Crystal & Space group & Theory & Remark & Result \\
\hline
Mg3Pd4 & R-3 & r²SCAN & - & conventional cell volume (hexagonal axes, Z = 6) 650.2 Å³ \\
MnO2Te2U2 & P-4m2 & r²SCAN & - & conventional cell volume 158.2 Å³; number of atoms in the cell 7; volume per atom 22.60 Å³ \\
Pd4Cu5 & Immm & PET-MAD-S 1.6 (machine-learned potential) & - & conventional cell volume (Z = 2) 236.5 Å³; volume per atom 13.14 Å³ \\
Cu3Au-type Ni3Pt & - & MEAM (force field) & - & conventional cell volume (4 atoms) 47.83 Å³ \\
manganese bismuth arsenide Mn2BiAs & P-6m2 & MACE-MPA-0 (machine-learned potential) & - & conventional cell volume 79.58 Å³; number of formula units Z 1 \\
barium indium telluride BaIn2Te4 & Cccm & r2SCAN+rVV10 & - & conventional cell volume (Z = 4) 1061 Å³ \\
CdMg3S3Te3Zn2 & Pm & GGA-PBEsol & - & conventional cell volume (24 atoms) 631.5 Å³ \\
MgZn5O6 & R3 & SevenNet-l3i5+D3(BJ) (machine-learned potential) & - & conventional cell volume (hexagonal axes, 36 atoms) 436.0 Å³ \\
titanium telluride TiTe3 & P21/m & r2SCAN+rVV10 & - & conventional cell volume 218.0 Å³; number of formula units Z 2; volume per atom 27.25 Å³ \\
AgSbSeTe & P3m1 & SevenNet-l3i5 (machine-learned potential) & - & conventional cell volume 108.0 Å³; number of formula units Z 1 \\
LuNbO4 & P4/nbm & MACE-MPA-0+D3(BJ) (machine-learned potential) & - & conventional cell volume (12 atoms) 140.2 Å³ \\
Ti3CrN4 & R-3m & SevenNet-0 (machine-learned potential) & - & conventional cell volume (hexagonal axes) 230.9 Å³; number of atoms in the cell 24; volume per atom 9.620 Å³ \\
Ag2HfO6Te & R3 & SevenNet-l3i5 (machine-learned potential) & - & conventional cell volume (hexagonal axes) 434.0 Å³; number of formula units Z 3 \\
Ta-Pt-Pb compound TaPt6Pb & Amm2 & GGA-PBEsol & - & conventional cell volume (48 atoms) 777.4 Å³ \\
Tm5AuN3 & P4/mmm & r²SCAN & - & conventional cell volume 153.2 Å³; number of atoms in the cell 9 \\
Ge2Pd4RaSi2Y & P4/mmm & r²SCAN & - & conventional cell volume (Z = 1) 201.4 Å³; volume per atom 20.14 Å³ \\
calcium chloride CaCl2 & I4/m & HSE & - & conventional cell volume (Z = 8) 834.0 Å³ \\
niobium molybdenum sulfide Nb3MoS8 & R3m & GFN1-xTB (tight binding) & doubtful: it relaxed to a cell whose proportions differ from the given one's by over 8% & conventional cell volume (hexagonal axes) 582.1 Å³; number of formula units Z 3 \\
Sr-Ca-Au-In compound SrCaAuIn7 & P4mm & r²SCAN & - & conventional cell volume (10 atoms) 270.4 Å³ \\
copper telluride Cu2Te & P43212 & GGA-PBEsol & - & conventional cell volume (12 atoms) 219.9 Å³; volume per atom 18.32 Å³ \\
18R-SZn & R3m & GGA-PBEsol & - & conventional cell volume (hexagonal axes) 691.7 Å³; number of atoms in the cell 36 \\
AsF2PSr2 & Pm & PET-MAD-S 1.6 (machine-learned potential) & - & conventional cell volume (6 atoms) 120.3 Å³ \\
Nb5Si3 & I4/mcm & PET-OMat-S (machine-learned potential) & - & conventional cell volume (Z = 4) 521.6 Å³ \\
IrPtAg2Cu6 & Pm & r²SCAN & - & conventional cell volume (Z = 1) 134.5 Å³ \\